First-principles data

- C₄H₂₀MnN₄Te₂ (space group C2/c, #15): r2SCAN+rVV10 volume 9.8 Å³/atom
- Zn₂Au₂Ba₃ (space group Immm, #71): DFT (r2SCAN) field gradient Vzz (Zn) 5.07 ×10²¹ V/m², field gradient's asymmetry (Zn) 0.48, quadrupole coupling size (Zn) 15.0 MHz, highest NQR line (Zn) 4.31 MHz
- Al₂AgB₆ (space group P6/mmm, #191): PET-OMat-S (machine-learned potential) (remark: without LO-TO splitting) highest zone-center phonon 909 cm-1
- RhRuY₂ (space group P4/mmm, #123): DFT (r2SCAN) formation energy -0.61 eV/atom
- Bi2PdHfO6 (space group P21/c): r2SCAN+rVV10 volume 13.7 Å³/atom
- stillwellite-type BaBPO₅, n-type carriers: r2SCAN + spin-orbit coupling Seebeck coefficient at 900 K (doping 1e+18 per cm³) -545 μV/K, Seebeck coefficient at 900 K (doping 1e+19 per cm³) -348 μV/K, Seebeck coefficient at 900 K (doping 1e+20 per cm³) -163 μV/K
- Ir₈MgY₃ (space group R3m, #160): DFT (r2SCAN) mean Bader basin volume (Y) 13.9 Å³, mean Bader basin volume (Mg) 6.0 Å³, mean Bader basin volume (Ir) 20.3 Å³
- Y2SiO4S (space group Pbcm): DFT (r2SCAN) field gradient Vzz (Si) 1.96 ×10²¹ V/m², field gradient's asymmetry (Si) 0.09, field gradient Vzz (S) -3.79 ×10²¹ V/m², field gradient's asymmetry (S) 0.04, quadrupole coupling size (S) 6.37 MHz, highest NQR line (S) 3.19 MHz
- MnK₂Cl₆ (space group Fm3̄m, #225): r2SCAN+U mean phonon frequency (K) 79 cm-1, mean phonon frequency (Mn) 256 cm-1, mean phonon frequency (Cl) 161 cm-1
- PdRb₂F₆ (space group P6₃mc, #186), at 300 K: DFT (r2SCAN) frequency below which heat is carried (50%) 40 cm-1, frequency below which heat is carried (90%) 71 cm-1
- WCdBa₂O₆ (space group Fm3̄m, #225), on the lattice of Ba2ZnWO6: DFT (r2SCAN) shear modulus (Hill average) 81.41 GPa, Young's modulus (Hill average) 215.7 GPa, elastic constant C11 349.1 GPa, elastic constant C12 133.3 GPa, elastic constant C44 67.35 GPa
- SnMgSb₂ (space group I4̄2d, #122): QSGW with the vertex band gap by QSGW with the vertex 1.14 eV, least direct gap by QSGW with the vertex 1.14 eV
- Al₄Zn₂Ag₅ (space group C2/m, #12): DFT (r2SCAN) shear modulus 35.7 GPa, Young's modulus 95.2 GPa, Poisson ratio 0.33, density 7.10 g/cm³, hydrostatic bulk modulus 92.6 GPa, universal anisotropy index 0.67
- C₆H₈MnO₄S₂ (space group P2₁2₁2, #18): r2SCAN+rVV10 field gradient Vzz (Mn) -3.11 ×10²¹ V/m², field gradient's asymmetry (Mn) 0.34, quadrupole coupling size (Mn) 24.8 MHz, highest NQR line (Mn) 7.29 MHz, field gradient Vzz (S) -22.9 ×10²¹ V/m², field gradient's asymmetry (S) 0.73
- Ga2GeO5 (space group Cmcm), Mg on Ga's site: hybrid DFT (HSE06) (remark: further charges may be stable) transition level above valence band (0/-1) 0.71 eV, transition level below conduction band (0/-1) 3.84 eV
- Al₂La₂RaO₇ (space group I4/mmm, #139), temperature: 300, mass of: Ra, mass: 87.6: Boltzmann equation in r2SCAN, with Ra's mass set to 87.6 mean lattice thermal conductivity at 300 K by the Boltzmann equation in r2SCAN, with one element's mass changed 5.50 W/(m K), lattice thermal conductivity in its best direction at 300 K by the Boltzmann equation in r2SCAN, with one element's mass changed 5.69 W/(m K), lattice thermal conductivity in its worst direction at 300 K by the Boltzmann equation in r2SCAN, with one element's mass changed 5.14 W/(m K), ratio of the best direction's lattice thermal conductivity to the worst's at 300 K by the Boltzmann equation in r2SCAN, with one element's mass changed 1.11, mean lattice thermal conductivity with one isotope of each element at 300 K by the Boltzmann equation in r2SCAN, with one element's mass changed 5.51 W/(m K), mean width of the phonons, as a share of their frequency, at 300 K by the Boltzmann equation in r2SCAN, with one element's mass changed 3.46 %
- MgTi2C (space group R-3m): hybrid DFT (HSE06) formation energy -0.59 eV/atom
- VMn2Rh3 (space group Pmmm): DFT (r2SCAN) site moments (V) 0.56 μB
- Mn2CoSn (space group F-43m): PBEsol+SOC density of states within about 0.2 eV of the Fermi level 1.336 states/eV per atom, largest spin moment on one atom 3.244 μB, largest orbital moment on one atom, in size 0.070 μB
- FeMg₁₄Y (space group Amm2, #38): DFT (r2SCAN) resistivity times mean free path along worst axis 32.6 ×10⁻¹⁶ Ω m², spin polarisation of current 17 %
- ZrLa₂SrO₆ (space group R3, #146), at 300 K: DFT (r2SCAN) median free path (heat carriers) 72 nm, median speed (heat carriers) 2.9 km/s, median lifetime (heat carriers) 21 ps
- Al₄Cu₂Hf₃ (space group C2/m, #12): DFT (r2SCAN) volume 16.6 Å³/atom
- RhLiF₄ (space group Cmmm, #65), -1.2% uniaxial strain along [010]: hybrid DFT (HSE06) lattice constant a 6.461 Å, lattice constant b 6.959 Å, lattice constant c 3.045 Å, density 4.508 g/cm³, mean distance to the nearest neighbour 1.971 Å, shortest distance from F to its first shell of neighbours 1.954 Å
- GaAlSc₂N₄ (space group C2/m, #12): DFT (PBEsol) formation energy -1.35 eV/atom